Simulation summary

Within r²SCAN, a Hf<sub>2</sub>CS MAX phase(0001) slab (space group P6<sub>3</sub>/mmc, hexagonal) is found to have an adsorption energy of H by r2SCAN of -1.395 eV.
Within r²SCAN, a Cu3 Rh1(112) slab (space group I4/mmm, tetragonal) (slab: large) is found to have an adsorption energy of H by r2SCAN of -0.63 eV, an adsorption energy of OH by r2SCAN of -0.13 eV and an adsorption energy of H less that of OH by r2SCAN of -0.50 eV.